DFT results

C₉H₉NO₄ (space group P1̄) by r²SCAN+rVV10 → calculated direct gap E_g^dir 2.66 eV
BaRuAs₂O₈ (space group P3̄) by r2SCAN meta-GGA → m_e* 6.60 m0
cubic aluminium phosphide, shear strain of +4.5% between the [110] and [001] directions by r²SCAN+D3(BJ)-ATM → lowest zone-centre optic mode frequency (negative when imaginary) 437.8 cm-1, relative permittivity ε_r (electronic contribution, averaged over directions) 7.344, static refractive index n(0) averaged over directions 2.710; vs lab value: unstrained AlP (F-43m): refractive index = 3.03 (near band-gap wavelength); unstrained AlP (sphalerite, F-43m): electronic permittivity = 7.5 (derived from refractive index measurements)
ordered CoGa₀.₅Al₀.₅ (space group Fm3̄m), (100)-oriented surface, terminated by half a plane of GaAl over 2 Co by r2SCAN meta-GGA → γ_surf 2.61 J/m²
MoTa₄S₃Se₇ (space group Cm), As_S (site 3 of 3), on 1 of 9 sublattice sites by r2SCAN meta-GGA → electronic DOS in a window of about ±0.4 eV centered on the Fermi energy 0.522 states/eV per atom
CrLiBr₄ (space group I4̄) by HSE06 hybrid DFT → max. atomic spin moment m_s 2.981 μB
VFeMg₁₄O₁₆ (space group P4/mmm) by r2SCAN meta-GGA → mean-field ordering temperature 211 K, Curie–Weiss temperature -200 K, magnon band width 36 meV, maximum spin-wave velocity 20 km s⁻¹
ordered HgS₀.₂₅Te₀.₇₅ (space group P3m1) by PBEsol+D3(BJ) → volume per atom 31.1 Å3/atom
Ba₂Ta₆O₂₁Se₂ (space group C2/m) by r²SCAN shifted to the HSE06 gap → absorption threshold for vertical transitions at α = 1 μm⁻¹ 4.82 eV, calculated energy difference ΔE (absorption onset minus band gap) 0.38 eV, absorption threshold for vertical transitions at α = 10 μm⁻¹ 5.19 eV, optical absorption coefficient for vertical transitions at a wavelength of 589 nm 0.00 per μm, limiting efficiency of a 0.5-micrometre-thick solar cell based on the direct absorption spectrum 0.0 %
GaZnAgS₃ (space group I4̄2d) by HSE06 hybrid DFT → magnetization M 0.00 μB/atom
KH₃PO₃F (space group P2₁/c) by r2SCAN meta-GGA → hole effective mass at 9° from the c axis 14 m0, hole effective mass along [010] 20 m0, effective hole mass along a direction tilted 9° from the normal to the b–c plane 24 m0
MgMnC₂O₆ (space group R3̄), (101̄4)-oriented surface, terminated by O over O and MgMnC₂O₂ by r²SCAN+U → occupied surface-state energy relative to the VBM 0.22 eV, mean in-plane tensile surface stress 1.4 N/m
Pt₃Tm₅ (space group P6₃/mcm) by r2SCAN meta-GGA → average Bader volume of Tm 17.4 Å^3, average Bader volume of Pt 30.7 Å^3
Cu₂Ni₄Y₃ (space group C2/m) by r2SCAN meta-GGA → Bader partial charge averaged over Y sites 1.58 e, Bader partial charge averaged over Ni sites -0.89 e, Bader partial charge averaged over Cu sites -0.59 e
ZrInCuSe₃ (space group Cmcm) by r²SCAN+SOC (remark: The undoped crystal's own electrons and holes change the coefficient by 10 μV/K or more up to 10¹⁹ per cm³ at 600 K and up to 10²⁰ at 900 K, and the second set's often at heavier doping and lower temperature too. Those values hang on the gap, and on giving electrons and holes the same relaxation time. r2SCAN usually makes a gap too narrow. HSE06 gives these bands a gap of 0.78 eV) → undoped electrical conductivity over relaxation time along the c axis at room temperature 0.00041 ×10¹⁸ per Ω m s, undoped electrical conductivity over relaxation time along the c axis at 600 K 0.090 ×10¹⁸ per Ω m s, undoped electrical conductivity over relaxation time along the c axis at 900 K 0.65 ×10¹⁸ per Ω m s
Pb₃BaTe₄ (space group Cmmm) by r2SCAN meta-GGA → unit-cell parameter a 9.452 Å, cell parameter along the b axis 13.35 Å, unit-cell parameter c 4.718 Å, theoretical density 7.082 g/cc, avg. NN distance r_NN 3.295 Å